Compound & Symmetry & Functional & Electron occupation of the 3d subshell per titanium atom & Centre of gravity of the occupied Ti 3d states with respect to the Fermi energy [eV] & Electron occupation of the 3d subshell per vanadium atom & Centre of gravity of the occupied V 3d states with respect to the Fermi energy [eV] & Electron occupation of the 5d subshell per tungsten atom & Centre of gravity of the occupied W 5d states with respect to the Fermi energy [eV] \\
\hline
TiV$_{3}$W$_{4}$ & Pmmm & DFT (r2SCAN) & 2.9 & -1.58 & 3.9 & -1.59 & 5.1 & -2.09 \\